With HSE06, we obtain for LaYO3 (R-3) a unit cell volume (hexagonal axes) of 478.2 Å³ and a number of atoms in the cell of 30.

Calculations on beryllium silicate (No. 122) with r²SCAN yield a unit cell volume of 226.8 Å³ and a number of formula units Z of 4.

With PBE, we obtain for B2 ruthenium monosilicide a unit cell volume of 25.28 Å³ and a number of formula units Z of 1.

With PBEsol, we obtain for Nd$_{2}$CoO$_{4}$ (No. 69) (remark: not the ground state) a unit cell volume (28 atoms) of 337.7 Å³.

With PBEsol, we obtain for RbTl$_{2}$TaSe$_{4}$ (No. 121) a unit cell volume (Z = 2) of 502.4 Å³ and a volume per atom of 31.40 Å³.

Calculations on Mn$_{3}$Pd$_{2}$ (No. 12) with r2SCAN+rVV10 yield a unit cell volume of 145.0 Å³, a number of atoms in the cell of 10 and a volume per atom of 14.50 Å³.

Calculations on TeS (No. 154) with HSE06+D3 yield a unit cell volume of 158.5 Å³ and a number of formula units Z of 3.

Calculations on NiCuIn4 (I422) with PET-OMat-S (machine-learned potential) yield a unit cell volume of 231.7 Å³, a number of formula units Z of 2 and a volume per atom of 19.31 Å³.

Calculations on KHg$_{2}$InS$_{4}$ (No. 23) with r2SCAN+rVV10 yield a unit cell volume of 427.8 Å³ and a number of formula units Z of 2.

With MACE-MPA-0 (machine-learned potential), we obtain for iodine pentoxide (No. 14) a unit cell volume of 469.8 Å³ and a number of atoms in the cell of 28.

Calculations on Fe$_{5}$Ir$_{4}$ (No. 139) with r²SCAN (remark: not the ground state) yield a unit cell volume (18 atoms) of 238.2 Å³ and a volume per atom of 13.23 Å³.

With r²SCAN, we obtain for Hg5S3Se2 (R3m) a unit cell volume (hexagonal axes) of 826.6 Å³ and a number of formula units Z of 3.

Calculations on silver selenide (No. 63) with r²SCAN yield a unit cell volume (Z = 4) of 274.7 Å³.

With SevenNet-0 (machine-learned potential), we obtain for TiNbF$_{6}$ (No. 225) a unit cell volume (32 atoms) of 536.7 Å³.

With HSE12, we obtain for CoMn$_{7}$ (No. 225) (remark: doubtful) a unit cell volume of 562.5 Å³, a number of formula units Z of 4 and a volume per atom of 17.58 Å³.

With optB88-vdW, we obtain for TiZr$_{3}$SSe$_{7}$ (No. 156) a unit cell volume of 298.1 Å³ and a number of formula units Z of 1.

With r²SCAN, we obtain for Sm$_{2}$Co$_{17}$H$_{3}$ (No. 166) a unit cell volume (hexagonal axes) of 735.2 Å³, a number of formula units Z of 3 and a volume per atom of 11.14 Å³.

Calculations on In3Ga2As4Sb (R3m) with optPBE-vdW yield a unit cell volume (hexagonal axes, 30 atoms) of 869.5 Å³.

With PBEsol, we obtain for ScWN$_{3}$ (No. 161) a unit cell volume (hexagonal axes) of 341.6 Å³ and a number of atoms in the cell of 30.

Calculations on Zr$_{5}$Cu$_{3}$ (No. 193) with r²SCAN yield a unit cell volume of 301.3 Å³ and a number of formula units Z of 2.

Calculations on ZrTa2IrSi4 (Pm) with PBEsol yield a unit cell volume (8 atoms) of 122.2 Å³.

With r²SCAN, we obtain for MgZn3Sb4 (P21) a unit cell volume (16 atoms) of 406.7 Å³ and a volume per atom of 25.42 Å³.

With r²SCAN, we obtain for Li8Sr2Ga9 (R3) a unit cell volume (hexagonal axes) of 1040 Å³, a number of atoms in the cell of 57 and a volume per atom of 18.24 Å³.

Calculations on alarsite (aluminum arsenate) with PET-OMat-S+D3(BJ) (machine-learned potential) yield a unit cell volume (18 atoms) of 247.9 Å³.